Computed values

| compound | symmetry | system | theory | remark | result |
|---|---|---|---|---|---|
| CrNpSe₄ | P2/m | - | r²SCAN+rVV10 | - | nearest-neighbour bond length d(Cr–Se) 2.54 Å; nearest-neighbour bond length d(Np–Se) 2.70 Å |
| Cs₂KTaTe₄ | I4̄2m | - | r²SCAN+rVV10 | - | energy spacing of the two uppermost valence bands 0.00 eV |
| Pt2GeSi | Cm | - | RPA@r²SCAN | doubtful: it includes the strain energy of another functional's geometry | formation energy -0.41 eV atom⁻¹ |
| chalcopyrite cadmium germanium diphosphide | I4̄2d | cadmium-on-germanium antisite (Cd_Ge), at the allowed chemical potentials that minimize its formation energy | r²SCAN with HSE06 band edges | - | defect formation energy at mid-gap 1.20 eV |
| Sc₅BS₄ | I4/m | - | DFT (r2SCAN) | - | bulk elastic modulus 102 GPa |
| RbLuCoO₃ | Cmcm | - | r²SCAN+U | - | critical temperature for antiferromagnetic order 11 K; T_ord (mean field) 40 K; asymptotic Curie temperature -58 K; bandwidth of the spin-wave dispersion 7.0 meV; maximum magnon propagation speed 3.2 km s⁻¹ |
| (001) KCu₂(SO₄)₂(OH)₂ surface | C2/m | outermost layer a half layer of KO₂, subsurface S | DFT (r2SCAN) | - | height of occupied surface states above the valence-band maximum (VBM) 0.15 eV; tensile surface stress τ averaged over in-plane directions 0.7 N/m |
| VMoPd4 | Pmmm | - | DFT (r2SCAN) | - | elastic stiffness constant C11 349 GPa; elastic stiffness constant C12 168 GPa; elastic stiffness constant C13 91.0 GPa; elastic stiffness constant C22 296 GPa; elastic stiffness constant C23 177 GPa; elastic stiffness constant C33 360 GPa |
| monoclinic hafnium dioxide | - | calcium on the hafnium site (Ca_Hf) | hybrid DFT (HSE06) | the host may rearrange around Ca_Hf(0) | total magnetization for charge state q = 0 0 μB |
| AgBiSn₂Te₄ | P2/m | - | r²SCAN+rVV10 | - | tin 5s band centre (filled states only, Fermi level at zero) -6.41 eV; Sn 5p orbital occupancy per atom 2.0; Te 5s orbital occupancy per atom 1.8; tellurium 5s band centre (filled states only, Fermi level at zero) -11.47 eV; Te 5p orbital occupancy per atom 4.4; tellurium 5p band centre (filled states only, Fermi level at zero) -3.02 eV |
| Ag2CdSiSe2S2 | Fmm2 | - | DFT (r2SCAN) | - | specific heat at constant volume at 298 K 0.317 J g⁻¹ K⁻¹ |
| Ba₂BiI | R3̄m | - | r²SCAN+rVV10 | - | electron density-of-states effective mass 0.98 m_e; Nc at 300 K 2.4e+19 per cm³; gap to the next-higher conduction band 1.75 eV; effective mass of holes 1.8 m_e; DOS effective mass m*_DOS (holes) 3.7 m_e; Nv at 300 K 1.8e+20 per cm³ |
| La₄InBiN | Cmcm | - | r²SCAN+rVV10 | - | DOS(EF) 0.73 per eV per atom |
| FrCoAlF₆ | Imma | - | r²SCAN+U | - | net magnetic moment μ 0.00 μB per atom |
| TaCuSn₂ | P4/nmm | - | DFT (r2SCAN) | - | shear modulus G 44.1 GPa; E-modulus 118 GPa; transverse contraction ratio 0.34; mass per unit volume 10.8 g/cm³; bulk modulus 126 GPa |
| Ge₂Sn₇C | Imm2 | - | vdW-DF2 | doubtful: it includes the strain energy of another functional's geometry | formation energy 0.45 eV atom⁻¹ |